* Ba3PbSe4 in Pm-3m: DFT-PBEsol (remark: doubtful: the cell and its end members may not have kept one structure) E$_{mix}$ (ref. BaSe and PbSe, both Fm$\bar{3}$m) 23.94 meV/atom